{"formula": "Ag2InGaTe4", "sg": "I-4", "xc": "HSE06+D3", "unit-cell volume [Å³]": 492.2, "number of formula units Z": 2, "volume per atom [Å³]": 30.76}
{"formula": "hexagonal PSr", "sg": "P-62m, hexagonal", "xc": "r2SCAN+rVV10", "unit-cell volume [Å³]": 337.7, "number of formula units Z": 6}
{"formula": "tetragonal AuIr2Si2", "sg": "I4/mmm, tetragonal", "xc": "DFT (PBEsol)", "unit-cell volume [Å³]": 150.9, "number of formula units Z": 2}
{"formula": "tetragonal ordered Sn0.25Si0.25Ge0.5", "sg": "P-4m2, tetragonal", "xc": "DFT (PBEsol)", "unit-cell volume (4 atoms) [Å³]": 98.44}